ScFe$_2$GeC (space group Cmcm, orthorhombic) | DFT (r2SCAN) | conventional cell volume (Z = 4): 261.2 Å³ | volume per atom: 13.06 Å³
Nb$_3$Mo$_3$Al$_2$ (space group R32, rhombohedral) | DFT (PBEsol) | unit-cell volume (hexagonal axes, 24 atoms): 382.2 Å³
Sr$_2$CdZnO$_2$S$_2$ (space group P3m1, trigonal) | DFT (PBEsol) | unit-cell volume: 158.8 Å³ | number of formula units Z: 1
La$_2$Sc$_2$In$_2$O (space group I4/mmm, tetragonal) | DFT (r2SCAN) | unit-cell volume (14 atoms): 349.0 Å³ | volume per atom: 24.93 Å³
Hf$_3$Nb$_2$Ir$_3$ (space group P6$_3$/mcm, hexagonal) | DFT (r2SCAN) | cell volume: 289.0 Å³ | number of atoms in the cell: 16
In$_2$GaAlAsN$_3$ (space group Pm, monoclinic) | DFT-LDA | cell volume (8 atoms): 122.4 Å³
Rh$_5$IrIn$_6$ (space group P2/m, monoclinic) | DFT (r2SCAN) | unit cell volume (12 atoms): 198.0 Å³
InMoO$_3$ (space group P-1, triclinic) | DFT (r2SCAN) | conventional cell volume (Z = 8): 508.0 Å³